Calculated properties

ZrTiSe2Te2 (space group P-3m1) / RPA@r2SCAN / ΔH_f: -1.1 eV per atom
Pt4BP (space group P4/mmm) / LDA / ΔH_f: -0.2 eV per atom
Cd2HgMg2S5 (space group R3m) / r2SCAN / ΔH_f: -1.0 eV per atom
Li2GeWO6 (space group R3) / r2SCAN / ΔH_f: -2.2 eV per atom
Y2Ni2GaAl (space group Pm) / r2SCAN / ΔH_f: -0.6 eV per atom
In4HgSeTeS (space group P2/m), 1 + 1 superlattice / PET-MAD-S 1.6 (machine-learned potential) / ΔH_f: -0.4 eV per atom
CaTe2O5 (space group P2_1/c) / r2SCAN+rVV10 / ΔH_f: -1.8 eV per atom
K3NaTl2Br6 (space group C2/m) / r2SCAN+rVV10 / ΔH_f: -1.6 eV per atom
W3Mo2O15 (space group P21/m) / r2SCAN+rVV10 / ΔH_f: -2.2 eV per atom
FeRhPt2 (space group P4/mmm) / r2SCAN / ΔH_f: -0.2 eV per atom
Ba2HfTiO6 (space group P4mm) / r2SCAN / ΔH_f: -3.5 eV per atom
W2FeB2 (space group Immm) / r2SCAN / ΔH_f: -0.4 eV per atom